We ran HSE06 on the (001) surface of Ni2V2O7 (P21/c) (ending in O (out of NiVO) over half a plane of O, NiV (out of NiVO) and O, from the bulk band edges) and found that its surface EA is 5.04 eV.
When a Cu2CdGeSe3S(010) slab (Cm, No. 8) (CdGeSeS termination above CuSe, from the bulk band edges) is calculated with HSE06, the surface EA is 4.53 eV.
We ran r2SCAN on a stannite copper iron tin sulfide(001) slab (half a layer of Cu termination above 2 S, from the bulk band edges) and found that its surface EA is 4.37 eV.
When a MoGaO4(110) slab (I4_1md, No. 109) (6.9 Å thick) is calculated with HSE03 (remark: doubtful: this k-mesh is coarse for a metal), the surface EA is 5.12 eV.
We ran HSE06 on an AgBS2(102) slab (I-42d, No. 122) (S termination above Ag2B2S2, from the bulk band edges) and found that its surface EA is 3.25 eV.
We ran HSE06 on a Ruddlesden–Popper Ba3Sn2O7(112) slab (Ba (out of BaO) termination above O (out of BaO) and 2 O, from the bulk band edges) and found that its surface EA is 1.53 eV.
We ran HSE06 on the (100) surface of CaCo3(P2O7)2 (P21/c) (ending in O (out of PO) over half a plane of Ca, P (out of PO) and O, from the bulk band edges) and found that its surface EA is 3.13 eV.
When an isolated sheet of ZrSn2Se6 (R-3, No. 148) (2 layers thick) is calculated with r²SCAN+D3(BJ), the surface EA is 5.76 eV.
When the (010) surface of Sc2Se3 (C2/m) (ending in ScSe2 over Sc2Se2, from the bulk band edges) is calculated with HSE06, the surface EA is 4.17 eV.
We ran vdW-DF-cx on an yttrium lithium fluoride(001) slab (I4_1/a, No. 88) (13.3 Å thick) and found that its surface EA is 1.41 eV.
We ran r2SCAN on a SmCrS3(101) slab (Pnma, No. 62) (S termination above Sm, from the bulk band edges) (remark: 4f levels left out) and found that its surface EA is 5.13 eV.
We ran vdW-DF3-opt1 on a CaZn2Bi2(10-11) slab (P-3m1, No. 164) (7.0 Å thick) and found that its surface EA is 4.21 eV.
We ran r2SCAN on an ordered Mg0.5Hg0.25Zn0.25S(110) slab (I-42m, No. 121) (S termination above 2 Mg, from the bulk band edges) and found that its surface EA is 4.00 eV.
When a beta-magnesium pyrovanadate(010) slab (O termination above O, O and Mg2V, from the bulk band edges) is calculated with HSE06, the surface EA is 4.40 eV.
We ran HSE06 on a cesium lanthanum sulfate(100) slab (P2_1/c, No. 14) (Cs termination above 2 O, from the bulk band edges) and found that its surface EA is -0.83 eV.
We ran HSE06 on a Ba3VO5(110) slab (I4/mcm, No. 140) (Ba termination above Ba2O2, from the bulk band edges) and found that its surface EA is 2.18 eV.
We ran HSE06 on a GeSbTe3(10-14) slab (R-3, No. 148) (Te termination above Te, Sb and Ge, from the bulk band edges) and found that its surface EA is 4.38 eV.
We ran HISS+SOC on an ordered Mg0.5Cd0.5Se(010) slab (Cm, No. 8) (10.6 Å thick) and found that its surface EA is 3.65 eV.
We ran HSE06 on a Hf3Ni4Sb4(001) slab (I-42m, No. 121) (half a layer of Ni termination above Sb, from the bulk band edges) and found that its surface EA is 3.43 eV.
When the (101) surface of Rb2BiMoO4(PO4) (Ibca, No. 73) (half a layer of O termination above O, half a layer of O and Rb, from the bulk band edges) is calculated with HSE06, the surface EA is 2.56 eV.
We ran HSE06 on the (010) surface of SrCaMn2O6 (Pmc21) (ending in 2 O over O, from the bulk band edges) and found that its surface EA is 5.03 eV.
We ran HSE06 on a C4H14CdCl4N2(010) slab (P2_1/c, No. 14) (Cl termination above H, from the bulk band edges) and found that its surface EA is 2.78 eV.
When an ordered GaAs0.875P0.125(110) slab (F-43m, No. 216) (Ga4As4 termination above Ga4As3P, from the bulk band edges) is calculated with HSE06, the surface EA is 3.83 eV.
When a potassium perbromate(100) slab (Pnma, No. 62) (O (out of 3 O) termination above Br, 2 O (out of 3 O), K, O, O, K and 3 O, from the bulk band edges) is calculated with r2SCAN, the surface EA is 4.72 eV.
We ran r²SCAN+U on a melilite-type Ba2CoGe2O7(110) slab (Ba termination above 2 O, from the bulk band edges) and found that its surface EA is 1.05 eV.
We ran r²SCAN+rVV10 on the (10-12) surface of BaCa2Se3 (P-3m1) (ending in BaCa2Se3 over BaCa2Se3, from the bulk band edges) and found that its surface EA is 2.51 eV.
When the (010) surface of KP (P212121) (ending in K over P and K, from the bulk band edges) is calculated with r²SCAN+rVV10, the surface EA is 0.54 eV.
In experiments on SrBi2Ta2O9 (Cmc21), the surface electron affinity is 3.4 eV (film, XPS). We ran r2SCAN on a paraelectric SBT(101) slab (I4/mmm, No. 139) (half a layer of O termination above Bi, from the bulk band edges) and found that its surface EA is 3.55 eV.
When a monoclinic scandium oxyfluoride(010) slab (P2_1/c, No. 14) (7.7 Å thick) is calculated with LDA, the surface EA is 1.44 eV.
We ran r2SCAN on a PrMoO4Br(010) slab (P-1, No. 2) (O termination above Br, from the bulk band edges) (remark: 4f levels left out) and found that its surface EA is 4.90 eV.
When a C6H6CdN10O2S(010) slab (P-1, No. 2) (H termination above half a layer of H and O, from the bulk band edges) is calculated with HSE06, the surface EA is 1.83 eV.
When the (11-20) surface of BaFeO6I (P312) (5.2 Å film) is calculated with r²SCAN+rVV10 (remark: not the ground state), the surface EA is 5.35 eV.